Ni1 Pd5 [R32], (10-10)-oriented surface, d<sub>slab</sub> = 5.4 Å by HSE06 (remark: doubtful: it includes the strain energy of another functional's geometry) -> γ<sub>surf</sub> 1.40 J/m^2
Se1 Ti2 [C2/m], (100)-oriented surface, d<sub>slab</sub> = 13.7 Å by r2SCAN+SOC (remark: doubtful: it includes the strain energy of another functional's geometry) -> γ<sub>surf</sub> 1.01 J/m^2
Bi1 Te1 Y1 [P4/nmm], (001)-oriented surface by r2SCAN+rVV10 -> γ<sub>surf</sub> 0.59 J/m^2
cubic antiperovskite copper palladium nitride, (111)-oriented surface, outermost layer half a plane of N, subsurface PdCu<sub>3</sub> by r2SCAN -> γ<sub>surf</sub> 1.60 J/m^2
C11b niobium disilicide [I4/mmm], (001)-oriented surface by r2SCAN -> γ<sub>surf</sub> 1.71 J/m^2
Ga2 Pd2 Y1 Zn1 [P-3m1], (11-20)-oriented surface, d<sub>slab</sub> = 4.3 Å by PBEsol -> γ<sub>surf</sub> 1.33 J/m^2
Mg3 Ni1 O8 Si2 [R-3m], (01-12)-oriented surface by r2SCAN+U (remark: may be polar) -> γ<sub>surf</sub> 2.56 J/m^2
Cu1 Hf4 Si4 [C2/m], (001)-oriented surface by r2SCAN -> γ<sub>surf</sub> 1.95 J/m^2
Ge1 Ni6 Te2 [I4mm], (100)-oriented surface, d<sub>slab</sub> = 3.7 Å by HSEsol (remark: doubtful: it includes the strain energy of another functional's geometry) -> γ<sub>surf</sub> 1.37 J/m^2
Au1 Ni1 Ta1 Ti1 [P4mm], (110)-oriented surface, d<sub>slab</sub> = 4.5 Å by HSE06 (remark: doubtful: it includes the strain energy of another functional's geometry) -> γ<sub>surf</sub> 2.10 J/m^2
Ba1 Ge2 In2 [P-3m1], (11-21)-oriented surface by PBEsol -> γ<sub>surf</sub> 0.60 J/m^2
Ba3Er2Cu2PtO10 [C2/m], (100)-oriented surface, terminated by ErO2 over O by r2SCAN -> γ<sub>surf</sub> 1.26 J/m^2